When Rb5CuO2Te (space group P4/mmm, #123) (at 300 K) is calculated with r²SCAN+rVV10, the 50% quantile of the κL-weighted phonon frequency distribution for a 100 nm grain size is 37 1/cm and the 90% quantile of the κL-weighted phonon frequency distribution for a 100 nm grain size is 103 1/cm.
When infinite-layer SrCuO2 (space group P4/mmm, #123) (at 300 K) is calculated with r2SCAN, the 50% quantile of the κL-weighted phonon frequency distribution for a 100 nm grain size is 130 1/cm and the 90% quantile of the κL-weighted phonon frequency distribution for a 100 nm grain size is 290 1/cm.
When NiIrF6 (space group R-3) (at 600 K) is calculated with r²SCAN+U, the 50% quantile of the κL-weighted phonon frequency distribution for a 100 nm grain size is 68 1/cm and the 90% quantile of the κL-weighted phonon frequency distribution for a 100 nm grain size is 197 1/cm.
When copper tantalum niobium selenide (Cu6TaNbSe8) (space group F-43m, #216) (at 300 K) is calculated with r2SCAN, the 50% quantile of the κL-weighted phonon frequency distribution for a 100 nm grain size is 41 1/cm and the 90% quantile of the κL-weighted phonon frequency distribution for a 100 nm grain size is 74 1/cm.
When V2Si2O7 (space group Fd-3m, #227) (at 300 K) is calculated with r²SCAN+U, the 50% quantile of the κL-weighted phonon frequency distribution for a 100 nm grain size is 198 1/cm and the 90% quantile of the κL-weighted phonon frequency distribution for a 100 nm grain size is 616 1/cm.
When barium praseodymium indium oxide (BaPr2In2O7) (space group P42/mnm, #136) (at 300 K) is calculated with r2SCAN, the 50% quantile of the κL-weighted phonon frequency distribution for a 100 nm grain size is 57 1/cm and the 90% quantile of the κL-weighted phonon frequency distribution for a 100 nm grain size is 227 1/cm.
We ran r2SCAN on baddeleyite (ZrO2) (at 600 K) and found that its 50% quantile of the κL-weighted phonon frequency distribution for a 100 nm grain size is 118 1/cm and its 90% quantile of the κL-weighted phonon frequency distribution for a 100 nm grain size is 400 1/cm.
We ran r2SCAN on MgGa2SiN4 (space group I-42m) (at 300 K) and found that its 50% quantile of the κL-weighted phonon frequency distribution for a 100 nm grain size is 148 1/cm and its 90% quantile of the κL-weighted phonon frequency distribution for a 100 nm grain size is 287 1/cm.
We ran r²SCAN+U on CoSb2O6 (space group P-31m) (at 300 K) and found that its 50% quantile of the κL-weighted phonon frequency distribution for a 100 nm grain size is 102 1/cm and its 90% quantile of the κL-weighted phonon frequency distribution for a 100 nm grain size is 315 1/cm.
We ran r²SCAN+rVV10 on barium phosphide (BaP3) (space group C2/m, #12) (at 300 K) and found that its 50% quantile of the κL-weighted phonon frequency distribution for a 100 nm grain size is 51 1/cm and its 90% quantile of the κL-weighted phonon frequency distribution for a 100 nm grain size is 119 1/cm.
When bismuth scandium indium oxide (BiScIn2O6) (space group R3, #146) (at 600 K) is calculated with r2SCAN, the 50% quantile of the κL-weighted phonon frequency distribution for a 100 nm grain size is 51 1/cm and the 90% quantile of the κL-weighted phonon frequency distribution for a 100 nm grain size is 206 1/cm.
When α-ZnP2O6 (at 300 K) is calculated with r2SCAN, the 50% quantile of the κL-weighted phonon frequency distribution for a 100 nm grain size is 117 1/cm and the 90% quantile of the κL-weighted phonon frequency distribution for a 100 nm grain size is 517 1/cm.